DFT results

We ran r2SCAN+rVV10 on B2 F7 Ga1 (Cm, monoclinic) and found that its cell volume is 272.2 Å³ and its number of atoms in the cell is 20. We ran DFT (r2SCAN) on Nb20 O53 W1 (P4/m, tetragonal) and found that its volume of the conventional unit cell is 1142 Å³ and its number of atoms in the cell is 74. When rock-salt GeSe (Fm3̄m, cubic) is calculated with DFT (LDA), the unit cell volume is 169.1 Å³ and the number of formula units Z is 4. When Al6 Ge5 (R3̄c, rhombohedral) is calculated with DFT (r2SCAN), the cell volume V (hexagonal axes, Z = 6) is 1323 Å³. We ran DFT (r2SCAN) on Bi1 O5 Sr3 (P1, triclinic) and found that its volume of the conventional unit cell is 614.5 Å³ and its number of atoms in the cell is 36. When Si1 Sr1 (Cmcm, orthorhombic) is calculated with DFT (PBE), the unit-cell volume is 222.3 Å³ and the number of atoms in the cell is 8. We ran BEEF-vdW on Bi1 Cs1 Ge1 S4 (P2₁/c, monoclinic) and found that its cell volume V (Z = 4) is 883.1 Å³. When Co1 P1 Sr1 Zn1 (P4/nmm, tetragonal) is calculated with r2SCAN+rVV10, the unit-cell volume (Z = 2) is 157.8 Å³ and the volume per atom is 19.73 Å³. We ran DFT (r2SCAN) on Au1 Sb2 Se1 (Pmmm, orthorhombic) and found that its cell volume is 95.32 Å³ and its number of formula units Z is 1. When Bi1 Na6 P1 (P6̄m2, hexagonal) is calculated with DFT (PBEsol), the conventional cell volume (8 atoms) is 214.0 Å³. When Co1 K1 Na2 O8 V2 (P3̄, trigonal) is calculated with r2SCAN+rVV10, the unit cell volume (14 atoms) is 169.4 Å³ and the volume per atom is 12.10 Å³. We ran DFT (PBEsol) on Pd1 Sn2 Y1 (P4/nmm, tetragonal) and found that its unit cell volume (Z = 2) is 178.1 Å³. We ran r2SCAN+rVV10 on In1 Ni6 Ta1 (P6̄m2, hexagonal) and found that its unit-cell volume (Z = 1) is 96.75 Å³. When chromatite (CaCrO₄) is calculated with DFT (r2SCAN), the volume of the conventional unit cell is 326.9 Å³ and the number of atoms in the cell is 24. When Ti4 W1 Zn3 (P4/mmm, tetragonal) is calculated with DFT (r2SCAN), the cell volume (Z = 1) is 124.3 Å³. When K1 Nb3 O8 (Pmmn, orthorhombic) is calculated with hybrid DFT (HSE06), the unit cell volume is 373.7 Å³, the number of formula units Z is 2 and the volume per atom is 15.57 Å³. We ran PBE0 on Re2Al (I4/mmm) and found that its unit cell volume (Z = 2) is 84.60 Å³. We ran PBE+D3 on Ag2 K1 S4 Sb1 (I4̄2m, tetragonal) and found that its cell volume V is 392.3 Å³ and its number of formula units Z is 2. When MnP-type NiGe is calculated with DFT (LDA), the cell volume V (8 atoms) is 102.7 Å³. When Co1 Ge2 Ir1 Mn2 (P6̄m2, hexagonal) is calculated with PET-OMat-S (machine-learned potential), the unit cell volume (6 atoms) is 81.34 Å³ and the volume per atom is 13.56 Å³. We ran OFR2 on InSe (I4/mmm) and found that its volume of the conventional unit cell is 195.0 Å³ and its number of formula units Z is 4. We ran MACE-MPA-0 (machine-learned potential) on La1 Li1 O6 Ti2 (I4̄2m, tetragonal) and found that its unit cell volume (Z = 2) is 231.8 Å³ and its volume per atom is 11.59 Å³. We ran EAM (force field) on Pd2 Ta5 (I4/mmm, tetragonal) and found that its unit cell volume is 245.3 Å³ and its number of formula units Z is 2. We ran WC on cubic perovskite LaTiO₃ and found that its unit-cell volume (5 atoms) is 60.12 Å³ and its volume per atom is 12.02 Å³.